{"formula": "tetragonal Sc2RuMg2", "sg": "No. 139", "xc": "r²SCAN", "lowest q = 0 optical phonon frequency ν_opt (minus sign if imaginary) [1/cm]": 123.9}
{"formula": "Ba3SrTa2O9", "sg": "P-3m1", "xc": "r²SCAN", "lowest q = 0 optical phonon frequency ν_opt (minus sign if imaginary) [1/cm]": -89.29}